DFT results

Task: estimate the r²SCAN+rVV10 result for LiFeTaS3 [P3m1, No. 156].
Answer: total spin moment 0.00 μB per formula unit

Task: estimate the r2SCAN result for Cr2MnGe [Cmcm, No. 63].
Answer: total spin moment 3.7 μB per formula unit

Task: estimate the r²SCAN+rVV10 result for SbBrF2 [Ama2].
Answer: total spin moment 0.00 μB per formula unit

Q: What does revPBE give for spinel ZnCr2S4 (remark: in its own antiferromagnetic order)?
A: The total spin moment is 0.00 μB per formula unit.

Task: estimate the r²SCAN+U+rVV10 result for ZnFe2Cl8 [C2/m, No. 12].
Answer: total spin moment 0.00 μB per formula unit

Task: estimate the r²SCAN+rVV10 result for Mo3PN4 [Cm, No. 8].
Answer: total spin moment 0.00 μB per formula unit

Task: estimate the HSE06 result for MnZr3O8 [R-3m, No. 166] (remark: another spin order may be lower).
Answer: total spin moment 3.0 μB per formula unit

Task: estimate the r²SCAN+rVV10 result for CdBe4Te5 [I-4, No. 82].
Answer: total spin moment 0.00 μB per formula unit

Task: estimate the r2SCAN result for Zr4PbC3 [R-3m, No. 166].
Answer: total spin moment 0.00 μB per formula unit

Q: What does SCAN give for RuCo [Pm-3m, No. 221] (remark: another spin order may be lower)?
A: The total spin moment is 2.5 μB per formula unit.

Q: What does r2SCAN give for MgMoN2 [P63/mmc]?
A: The total spin moment is 0.00 μB per formula unit.

Q: What does r2SCAN give for Nb2W3Mo4 [P-3m1, No. 164]?
A: The total spin moment is 0.00 μB per formula unit.

Q: What does r2SCAN give for olivine-type Mg2GeSe4?
A: The total spin moment is 0.00 μB per formula unit.

Q: What does r2SCAN give for URhSn [P-62m, No. 189] (remark: other calculations of this phase find no net moment)?
A: The total spin moment is 2.34 μB per formula unit.

Task: estimate the r2SCAN result for Sr4SiIBr3 [C2/m, No. 12].
Answer: total spin moment 0.00 μB per formula unit

Task: estimate the r²SCAN+rVV10 result for Nb2NiSe4 [P-3m1, No. 164] (remark: the magnetic order is undecided).
Answer: total spin moment 1.67 μB per formula unit

Q: What does r²SCAN+rVV10 give for tolbachite (CuCl2) [C2/m] (remark: other calculations of this phase find no net moment)?
A: The total spin moment is 1.00 μB per formula unit.

Task: estimate the r2SCAN result for CuScSnSe3 [Cmcm, No. 63].
Answer: total spin moment 0.00 μB per formula unit

Q: What does r2SCAN give for YCu4Al8 [I4/mmm, No. 139]?
A: The total spin moment is 0.00 μB per formula unit.

Task: estimate the r²SCAN+rVV10 result for orthorhombic SnSe [Pnma, No. 62].
Answer: total spin moment 0.00 μB per formula unit

Task: estimate the r2SCAN result for CoNi2Cu [P-6m2, No. 187] (remark: another spin order may be lower).
Answer: total spin moment 3.23 μB per formula unit

Q: What does optPBE-vdW give for U4Te3O4 [I4/mmm]?
A: The total spin moment is 9.96 μB per formula unit.

Task: estimate the r2SCAN result for Cs2RbBiF6 [R3].
Answer: total spin moment 0.00 μB per formula unit

Task: estimate the r2SCAN result for Zn5Ga [Cmmm, No. 65].
Answer: total spin moment 0.00 μB per formula unit

Task: estimate the r²SCAN+rVV10 result for Cu2Mo2Te5 [P21/c, No. 14].
Answer: total spin moment 0.00 μB per formula unit

Q: What does r²SCAN+rVV10 give for K2PbSnBr2Cl4 [P21/m, No. 11]?
A: The total spin moment is 0.00 μB per formula unit.

Q: What does r2SCAN give for AgPN2 [I-42d, No. 122]?
A: The total spin moment is 0.00 μB per formula unit.

Q: What does HISS give for CrWF6 [R-3, No. 148]?
A: The total spin moment is 0.00 μB per formula unit.

Task: estimate the r2SCAN result for Ca2La2CuSb4S12 [P1, No. 1].
Answer: total spin moment 0.00 μB per formula unit

Q: What does r²SCAN+D3(BJ)-ATM give for Ti3MoS4Se2Te2 [Cm, No. 8] (remark: another spin order may be lower)?
A: The total spin moment is 2.00 μB per formula unit.

Task: estimate the r2SCAN result for KBiCl2F6 [P63/mmc, No. 194].
Answer: total spin moment 0.00 μB per formula unit

Task: estimate the PBEsol result for Ni2Al [Fm-3m, No. 225].
Answer: total spin moment 0.00 μB per formula unit